Within r2SCAN, La15In4Al in P4/mmm is found to have an energy above hull of 13 meV/atom, a cohesive energy of 3.96 eV/atom, a states at Fermi level of 1.27 per eV per atom, an unenhanced Sommerfeld coefficient of 59.8 mJ/(mol K²) and a density of 6.59 g/cm³. Within r2SCAN+rVV10, amorphous Zr20.2La17.2O55.8N6.9 (remark: a learned potential made the glass) is found to have a vibrational entropy at 300 K of 2.71 k_B per atom and a zero-point energy of 59.1 meV/atom. Within PBEsol+DMFT, beta-Cr2N is found to have an electronic heat capacity coefficient γ of 12.618 mJ/(mol K²). alpha-Ga2MnS4 was studied in r2SCAN, where its isochoric heat capacity (50 K) equals 41.3 J/(mol K), its isochoric heat capacity (100 K) equals 90.3 J/(mol K), its isochoric heat capacity (200 K) equals 140.0 J/(mol K), its isochoric heat capacity (298 K) equals 156.8 J/(mol K), its isochoric heat capacity (600 K) equals 170.1 J/(mol K) and its isochoric heat capacity (1000 K) equals 172.9 J/(mol K). amorphous Si18.9K11.3P7.5O62.3 was studied in r2SCAN+rVV10 (remark: a learned potential made the glass), where its vibrational entropy at 300 K equals 2.23 k_B per atom and its zero-point energy equals 92.9 meV/atom. Within r2SCAN+rVV10, Bi2Ga2Ca in R-3m is found to have an energy above hull of 42 meV/atom, a cohesive energy of 3.04 eV/atom, a states at Fermi level of 0.05 per eV per atom, an unenhanced Sommerfeld coefficient of 0.60 mJ/(mol K²), a density of 6.73 g/cm³ and a formation energy with spin-orbit coupling of -0.346 eV/atom. In5Y3O12 in Ia-3d was studied in r2SCAN, where its isochoric heat capacity (50 K) equals 78 J/(mol K), its isochoric heat capacity (100 K) equals 192 J/(mol K), its isochoric heat capacity (200 K) equals 332 J/(mol K), its isochoric heat capacity (298 K) equals 402 J/(mol K), its isochoric heat capacity (600 K) equals 470 J/(mol K) and its isochoric heat capacity (1000 K) equals 488 J/(mol K). Pt2Rh2Ca3Ge4 in Immm was studied in r2SCAN, where its energy above hull equals 0.0 meV/atom, its cohesive energy equals 4.93 eV/atom, its states at Fermi level equals 0.38 per eV per atom, its unenhanced Sommerfeld coefficient equals 9.9 mJ/(mol K²), its density equals 7.71 g/cm³ and its formation energy with spin-orbit coupling equals -0.921 eV/atom.